compound; space group; functional; result
FrAgMgS2; Cmme, #67; r2SCAN+rVV10; "average volume of francium atoms by Bader partitioning 40.4 Å3; average volume of silver atoms by Bader partitioning 23.5 Å3; average volume of magnesium atoms by Bader partitioning 6.1 Å3; average volume of sulfur atoms by Bader partitioning 33.7 Å3"
LuSe2; Immm, #71; vdW-DF-cx; ΔHf -1.50 eV atom⁻¹